compound	symmetry	case	theory	result
Ca<sub>2</sub>ZnZrS<sub>5</sub>	Cmc2<sub>1</sub>, No. 36	-	r2SCAN meta-GGA	EFG tensor eigenvalue V<sub>zz</sub> for Zn 6.91 ×10²¹ V/m²; electric field gradient asymmetry η at the zinc nucleus 0.55; absolute value of the nuclear quadrupole coupling constant of zinc 20.4 MHz; highest pure quadrupole resonance frequency of zinc 5.81 MHz; EFG tensor eigenvalue V<sub>zz</sub> for Zr -3.58 ×10²¹ V/m²; electric field gradient asymmetry η at the zirconium nucleus 0.47
BiScV<sub>2</sub>O<sub>8</sub>	P-3m1, No. 164	electrons in the conduction band	HSE06 with spin–orbit coupling	absolute Seebeck coefficient S(T = 900 K) at doping level N = 1e+18 cm⁻³ -731 μV K⁻¹; absolute Seebeck coefficient S(T = 900 K) at doping level N = 1e+19 cm⁻³ -532 μV K⁻¹; absolute Seebeck coefficient S(T = 900 K) at doping level N = 1e+20 cm⁻³ -334 μV K⁻¹; absolute Seebeck coefficient S(T = 900 K) at doping level N = 1e+21 cm⁻³ -137 μV K⁻¹